DFT results

r2SCAN gives rhombohedral SrMgF₂ (space group R3̄m, no. 166) a volume of the unit cell (hexagonal axes) of 227.8 Å³, a number of formula units Z of 3 and a volume per atom of 18.99 Å³.
PBEsol gives orthorhombic IrNi₂Nb (space group Pmmn, no. 59) a volume of the unit cell of 103.2 Å³, a number of formula units Z of 2 and a volume per atom of 12.90 Å³.
r2SCAN predicts that Y4Rh7As6 (space group Im-3m) has a volume of the unit cell (Z = 2) of 584.8 Å³ and a volume per atom of 17.20 Å³.
SevenNet-0 (machine-learned potential) predicts that hexagonal AlInO₃ (space group P6₃/mmc, no. 194) has a volume of the unit cell (10 atoms) of 112.6 Å³.